DFT results

BeCdZn2Te4 in P-4m2, no. 115 by r2SCAN meta-GGA => calculated minimum vertical band gap 1.858 eV
P63/mmc AuSn(0001) on Fd-3m MgCu2(111) by r²SCAN+rVV10 => shortest distance across the interface 2.54 Å
Ag2NiF4 in Pbam, no. 55 by r²SCAN+U => maximum sphere-projected spin moment 1.74 Bohr magnetons, average spin splitting within 1 eV below the valence band maximum 0.009 eV, average spin splitting in the lowest 1 eV of unoccupied states 0.005 eV, relative energy of the lowest-lying non-altermagnetic spin structure (lowest altermagnet taken as zero) 0.2 meV per magnetic atom
Ag5Al2 in I4/mmm, at 7.5 GPa by r2SCAN meta-GGA => average volume per atom 15.6 Å3/atom
cubic ErSb(100) on top of trigonal HfS2(0001) by r²SCAN+rVV10 with HSE06 band edges (remark: this method failed a lab check: a barrier's change between two metals on one substrate; 4f levels left out) => E_c − E_F at the interface 0.24 eV, E_F − E_v at the interface 1.61 eV
(001)-oriented BaCoZnAs2 surface in I-4m2, no. 119 by DFT (PBEsol) => surface energy 0.66 J/m²
In3AsSSe2 in Pmn2_1, no. 31, Ge_As defect, 1 in 4 by r2SCAN meta-GGA => ΔE_sub 1.39 eV
PdAu in C2/m, no. 12 by r2SCAN meta-GGA => ε_2^inter(3 eV) 11, ε_2^inter(5 eV) 5.2